Crystal; Symmetry; System; Functional; Remark; Result
(100)-oriented TiNi3Al4 surface; I4/mmm, tetragonal; 9.7-Å-thick slab; r2SCAN+rVV10; -; "density of states N(E) averaged over approximately EF ± 0.2 eV 0.581 states/eV per atom; spin polarization around the Fermi energy 5.75 %; highest spin magnetic moment among all atomic sites 1.260 μB"
CdAs2; I4122; -1.5% uniaxial strain along [110]; TM; -; mean atomic volume 24 Å³/atom
Sc7InS5; Cmcm, orthorhombic; -; DFT-r2SCAN; -; "single-crystal elastic constant C11 153 GPa; single-crystal elastic constant C12 74.2 GPa; single-crystal elastic constant C13 55.9 GPa; single-crystal elastic constant C22 139 GPa; single-crystal elastic constant C23 68.6 GPa; single-crystal elastic constant C33 163 GPa"
CaTiIrAl; P-42m, tetragonal; -; DFT-HSE06; -; calculated electronic band gap 0.5 eV
Ni2Cu5Sn4Sb4; Cm, monoclinic; -; DFT-r2SCAN; -; heat of formation 0.0 eV/atom
ScSe2; C2/m, monoclinic; S_Se, Wyckoff 4i, x = 0.19, y = 0, z = 0.72, growth conditions giving the defect its lowest formation energy; r2SCAN with HSE06 band edges; -; defect formation energy E^f for a mid-gap Fermi level 0.08 eV
Pt5In; C2/m, monoclinic; -; DFT-r2SCAN; -; "absorption cross section per particle volume (C_abs/V) for a small sphere immersed in water, 400 to 700 nm 17 μm²/μm³; absorption cross section per particle volume (C_abs/V) for a small sphere immersed in water, 700 to 1350 nm 3.2 μm²/μm³"
Sc3MgPd2; P4/mmm, tetragonal; -; DFT-r2SCAN; -; density of states at the Fermi level 0.63 per eV per atom
Sr(BF4)2; C2/m; -; DFT-r2SCAN; -; "per-atom electron population of the occupied B(2p) states 0.8; boron 2p band centre (filled states only, valence band top at zero) -4.16 eV; per-atom electron population of the occupied F(2p) states 5.6; fluorine 2p band centre (filled states only, valence band top at zero) -1.91 eV"
InAl2N3; P3m1, trigonal; +2.25% isotropic strain within the (10-10) plane; AK13; -; "one-third of the trace of the high-frequency dielectric tensor 4.997; mean long-wavelength refractive index 2.236"
Fe2CoPt; P4/mmm, tetragonal; -; DFT-r2SCAN; -; "electric field gradient Vzz at Fe 0.68 ×10²¹ V/m²; EFG asymmetry (Fe) 0.00; EFG asymmetry (Co) 0.00"
CdIn2GeN4; I-42m, tetragonal; -; r2SCAN shifted to the HSE06 gap; -; "refractive index n (λ → ∞) 2.56; optical dielectric constant 6.53; refractive index n (λ = 589 nm) 2.61; zero-frequency electronic birefringence Δn(0) 0.020; 589 nm birefringence 0.085; energy at which direct absorption first reaches 1 per micrometre 1.21 eV"
Cu2ZnSiSe3S; Cm, monoclinic; -; Boltzmann equation in r2SCAN; -; "κph anisotropy ratio (max/min, 300 K, r2SCAN-BTE) 1.04; lattice thermal conductivity along the least conductive direction at room temperature (BTE, r2SCAN) 5.25 W/(m K); mean relative phonon linewidth at room temperature (r2SCAN) 2.4 %; BTE-calculated mean phonon thermal conductivity κph at room temperature using the r²SCAN functional 5.32 W/(m K)"
C6H4Cl5NSTe2; P-1, triclinic; -; r2SCAN+rVV10; -; "mean Bader effective charge QB of C 0.06 e; mean Bader effective charge QB of H 0.10 e; mean Bader effective charge QB of N -1.29 e; mean Bader effective charge QB of Te 1.61 e; mean Bader effective charge QB of S 0.03 e; mean Bader effective charge QB of Cl -0.54 e"
Bi3SbV4O16; P2; +0.8% biaxial strain in the (100) plane; PET-OMat-S (machine-learned potential); -; "energy difference ΔE with respect to the unstrained lattice 0.586 meV/atom; average in-plane stress (tensile positive) 0.823 GPa"
TeSe2; C2, monoclinic; V_Se[0], Se-rich conditions; r2SCAN+rVV10; -; formation enthalpy 1.3 eV
Hf2Pd3Au; P4mm, tetragonal; -; DFT-r2SCAN; -; "interband part of Im ε(ω) at a photon energy of 3 eV 15; interband part of Im ε(ω) at a photon energy of 5 eV 16"
InBiSe2; Cm, monoclinic; -; PET-OMAD-S (machine-learned potential); -; total energy with respect to the R3m configuration with 40% unlike-atom pairs -24.35 meV/atom
BaSr5ZrO8; Immm; -; evGW0@PBEsol; -; calculated electronic band gap 5.1 eV
TiIr2Al8; Immm, orthorhombic; -; DFT-r2SCAN; -; heat of formation -0.7 eV/atom
RbWOBr4; C2/m; -; r2SCAN+U+rVV10; -; "average atomic basin volume of rubidium from Bader analysis 26.3 Å³; average atomic basin volume of tungsten from Bader analysis 12.2 Å³; average atomic basin volume of oxygen from Bader analysis 13.7 Å³; average atomic basin volume of bromine from Bader analysis 35.0 Å³"
Pd4Pt4Al; I4/mmm, tetragonal; -; DFT-r2SCAN; -; "electric field gradient Vzz at Pd 1.82 ×10²¹ V/m²; size of the Pd NMR quadrupolar coupling CQ 29.1 MHz; Pd NQR frequency ν_NQR (highest line) 8.66 MHz; electric field gradient Vzz at Al -0.26 ×10²¹ V/m²; EFG asymmetry (Al) 0.00"
KTeOF3; P21, monoclinic; -; DFT-r2SCAN; -; "NN Te–O separation 1.80 angstrom; NN Te–F separation 1.93 angstrom; NN K–F separation 2.64 angstrom"
HfV2; I4122, tetragonal; -; DFT-r2SCAN; -; "interband part of Im ε(ω) at a photon energy of 3 eV 18; interband part of Im ε(ω) at a photon energy of 5 eV 7.8"
ZnCd3As8; P-3m1; -; DFT-HSE06; -; mean atomic volume 22 Å³/atom
(10-10)-oriented Nb2InC MAX phase surface; -; -; the study of adsorption in HSE06+D4 (starting from r2SCAN's structures); -; O* adsorption energy ΔE_ads (hybrid DFT, HSE06+D4) -1.317 eV
RbLiTiF6; P312, trigonal; -; DFT-PBEsol; -; "C33 39.58 GPa; C44 13.92 GPa; Poisson's ratio (Voigt–Reuss–Hill average) 0.300; polycrystalline longitudinal elastic wave velocity vl 3.895 km/s; transverse elastic wave velocity in the polycrystal 2.081 km/s; elastic Debye temperature θD 275.7 K"
a-Zr0.73Hf0.19Si0.08O2; -; -; r2SCAN+rVV10; "a learned potential made the glass; this method failed its lab check; its conductivities tend to be low"; harmonic (Allen-Feldman) thermal conductivity at 600 K 1.11 W/(m K)
KRb3Li2Bi2; Pm; -; DFT-r2SCAN; doubtful; directional harmonic mean hole mass ⟨1/mh*⟩⁻¹ 2.319 m_0
CsH; P63/mmc; neutral H vacancy, 36-atom cell, Cs-rich; SevenNet-l3i5 (machine-learned potential); -; formation enthalpy 0.0 eV
Hf2WCr3; R-3m, rhombohedral; -; DFT-r2SCAN; -; mean atomic volume 16 Å³/atom
InTaO4; C2, monoclinic; -; DFT-HSE06; -; heat of formation -2.4 eV/atom